Computed values

r²SCAN gives Ni8 P1 Sc2 (space group Amm2) a ρλ figure of merit along the worst transport axis of 20.1 ×10⁻¹⁶ Ω m² and a current spin polarization of 16 %.

r²SCAN gives Co1 Ga2 Mn1 (space group I4/mmm) an average interband dielectric loss factor ε″ over the 800–2500 nm band of 32.